Calculated properties

HISS+SOC run on Ga4TeS3 [Cm], freestanding sheet, 1L (remark: doubtful) finished: surface electron affinity = 3.32 eV
r2SCAN+U run on Cu3TiO4 (11-1) surface [P2/m], outermost layer O, subsurface O and Cu3Ti, from the bulk band edges finished: surface electron affinity = 4.31 eV
HSE06 hybrid DFT run on CuFeS2 [I-42d], (110) surface, ending in CuFeS2 over CuFeS2, from the bulk band edges finished: surface electron affinity = 5.12 eV
r2SCAN+rVV10 run on GaAl4Sb5 [Imm2], (010) surface, ending in GaSb over AlSb, from the bulk band edges finished: surface electron affinity = 3.68 eV
r2SCAN meta-GGA run on CaCO3 (10-10) surface [P321], outermost layer O, subsurface CaCO, from the bulk band edges finished: surface electron affinity = 1.60 eV
r2SCAN meta-GGA run on Ge7Si25 (-212) surface [P1], outermost layer Ge5Si11, subsurface Ge2Si14, from the bulk band edges finished: surface electron affinity = 4.38 eV
HSE06 hybrid DFT run on Rb3Ta(O2)4 (001) surface [I-42m], outermost layer half a layer of Rb, subsurface 2 O, from the bulk band edges finished: surface electron affinity = 0.14 eV
r2SCAN meta-GGA run on CsNa2Bi [P-3m1], (10-11) surface, 8.9 Å film finished: surface electron affinity = 2.30 eV
rev-vdW-DF2 run on CdBr2, freestanding sheet, 2L, parallel orientation, Br eclipsing Br finished: electron affinity = 4.39 eV
vdW-DF3-opt1 run on YScIn2N4 (100) surface [I-4m2], film 4.7 angstroms in thickness finished: surface electron affinity = 3.29 eV
r2SCAN meta-GGA run on ilmenite-type CuVO3 (0001) surface [R-3], outermost layer Cu, subsurface 3 O, from the bulk band edges finished: surface electron affinity = 4.12 eV
HSEsol run on Ag2HgSiS3Te (010) surface [Cm], film 4.0 angstroms in thickness finished: surface electron affinity = 3.58 eV
GGA-PBEsol run on PbMn2O6 [P-31m], (11-20) surface, 4.9 Å film (remark: not the ground state) finished: surface electron affinity = 5.74 eV
HSE06 hybrid DFT run on Ba3ZrS5 (110) surface [I4/mcm], outermost layer Ba2S2, subsurface BaS2, from the bulk band edges finished: surface electron affinity = 2.59 eV
HSE06 hybrid DFT run on C12H36AgBiI12N4 [P-1], (001) surface, ending in I over I and H, from the bulk band edges finished: surface electron affinity = 3.24 eV
r2SCAN meta-GGA run on Cu2GeSSe2 (100) surface [Cmc2_1], film 17.3 angstroms in thickness finished: surface electron affinity = 4.38 eV
HSE06 hybrid DFT run on CaSn2O4 (011) surface [Imma], outermost layer half a layer of Ca, subsurface Sn, from the bulk band edges finished: surface electron affinity = 1.25 eV
HSE06 hybrid DFT run on GeSiO4 (01-11) surface [P3_121], outermost layer half a layer of GeO2, subsurface GeO2 and Si, from the bulk band edges finished: surface electron affinity = 2.64 eV
HSE06 hybrid DFT run on Sr2FeTaO6 (010) surface [P2_1/c], film 8.4 angstroms in thickness (remark: not the ground state) finished: surface electron affinity = 3.60 eV
HSE06 hybrid DFT run on MgNb2O4 [Pbcm], (010) surface, ending in half a plane of Mg over 2 O, from the bulk band edges finished: surface electron affinity = 0.86 eV
r2SCAN+rVV10 run on GeSb2Te4 [Pbam], (010) surface, ending in Te over Sb, from the bulk band edges finished: surface electron affinity = 4.26 eV
r2SCAN meta-GGA run on IrF3 (0001) surface [R-3c], outermost layer half a layer of Ir, subsurface 3 F, from the bulk band edges finished: surface electron affinity = 5.57 eV
HSE06@PBE run on AlAs (110) surface, film 8.0 angstroms in thickness finished: surface electron affinity = 3.93 eV; vs experiment: AlAs (F-43m): surface electron affinity = 3.5 eV (approximate value)
HSE06 hybrid DFT run on Ca5SnTe6 (101) surface [C2/m], outermost layer Ca3SnTe4 (out of Ca5SnTe6), subsurface Ca5SnTe6, from the bulk band edges finished: surface electron affinity = 2.67 eV
HSE06 hybrid DFT run on BiNiO(AsO4) [P-1], (001) surface plane, outermost layer half a layer of BiO, subsurface half a layer of BiO and O, from the bulk band edges finished: surface electron affinity = 1.69 eV
r2SCAN+rVV10 run on BaLa2Te4 (001) surface [Cmcm], outermost layer half a layer of BaTe, subsurface Te, from the bulk band edges finished: surface electron affinity = 4.27 eV
r2SCAN meta-GGA run on Cu3VSeS3 (10-11) surface [R3m], outermost layer half a layer of Cu, subsurface 2 S, from the bulk band edges finished: surface electron affinity = 3.37 eV
HSE06+D3 run on InSb3STe5 [Cm], sheet, 1 layer (remark: doubtful) finished: surface electron affinity = 4.50 eV
HSE06 hybrid DFT run on PuCl3 (10-10) surface [P6_3/m], outermost layer Cl, subsurface Cl and Pu, from the bulk band edges finished: surface electron affinity = 4.45 eV
r2SCAN meta-GGA run on CaSn2Te3, (001)-oriented film, film thickness ~13 Å, {110}-oriented with respect to the parent cubic axes, S in place of the outermost Te finished: electron affinity = 4.24 eV
HSE06 hybrid DFT run on Pb7Se6Te (001) surface [C2/m], film 9.6 angstroms in thickness finished: surface electron affinity = 3.31 eV
r2SCAN+rVV10 run on Y6RuI10 (011) surface [P-1], outermost layer I, subsurface I, I, Y, Y and Y, from the bulk band edges finished: surface electron affinity = 3.82 eV